First-principles data

- L12 Pt$_{3}$Fe, at 600 kelvin: DFT-r2SCAN (remark: metallic, and in good metals electrons carry most of the heat; by PBEsol, their part is 33 W/(m K) at 300 K; the lattice part leaves out scattering by electrons, so may be too high) lattice thermal conductivity κ$_{L}$ 2.6 W m-1 K-1, k$_{L}$ (no isotope scattering) 2.6 W m-1 K-1, κ$_{lat}$ (grain size 100 nm) 2.1 W m-1 K-1, lattice component of thermal diffusivity 0.92 mm²/s, heat capacity at constant volume (C$_{v}$) 2.80 MJ/(m³ K), heat-capacity-weighted anharmonic linewidth-to-frequency ratio in percent 4.1
- ordered MgTe$_{0.5}$S$_{0.5}$ (R3m), at 300 kelvin: r2SCAN+rVV10 phononic part of the thermal conductivity for heat flow along the crystallographic a axis 13 W m-1 K-1, b-axis lattice thermal conductivity 13 W m-1 K-1, lattice part of the thermal conductivity along c 8.6 W m-1 K-1
- PtPdS$_{2}$ (Pmmm), at 300 kelvin: DFT-r2SCAN phononic part of the thermal conductivity for heat flow along the crystallographic a axis 44 W m-1 K-1, b-axis lattice thermal conductivity 70 W m-1 K-1, lattice part of the thermal conductivity along c 42 W m-1 K-1
- Ni2CrTi3(PO4)6 (R3), at 600 K: r2SCAN+U phononic part of the thermal conductivity for heat flow along the crystallographic a axis 2.3 W m-1 K-1, b-axis lattice thermal conductivity 2.3 W m-1 K-1, lattice part of the thermal conductivity along c 2.1 W m-1 K-1
- CaGe4O9 (C2), at 600 K: DFT-r2SCAN phononic part of the thermal conductivity for heat flow along the crystallographic a axis 2.4 W m-1 K-1, b-axis lattice thermal conductivity 1.8 W m-1 K-1, lattice part of the thermal conductivity along c 4.3 W m-1 K-1
- Bi$_{2}$Ca$_{3}$ (P$\bar{3}$m1), at 300 kelvin: r2SCAN+rVV10 phononic part of the thermal conductivity for heat flow along the crystallographic a axis 1.9 W m-1 K-1, b-axis lattice thermal conductivity 1.9 W m-1 K-1, lattice part of the thermal conductivity along c 2.2 W m-1 K-1
- AcHS (P63/mmc), at 600 K: DFT-r2SCAN phononic part of the thermal conductivity for heat flow along the crystallographic a axis 3.8 W m-1 K-1, b-axis lattice thermal conductivity 3.8 W m-1 K-1, lattice part of the thermal conductivity along c 3.4 W m-1 K-1
- Nd₃AgSiS₇ (P6₃), temp. 300 K: DFT-r2SCAN lattice thermal conductivity κ$_{L}$ 2.2 W m-1 K-1, k$_{L}$ (no isotope scattering) 2.3 W m-1 K-1, κ$_{lat}$ (grain size 100 nm) 1.6 W m-1 K-1, lattice component of thermal diffusivity 1.3 mm²/s, heat capacity at constant volume (C$_{v}$) 1.68 MJ/(m³ K), heat-capacity-weighted anharmonic linewidth-to-frequency ratio in percent 1.9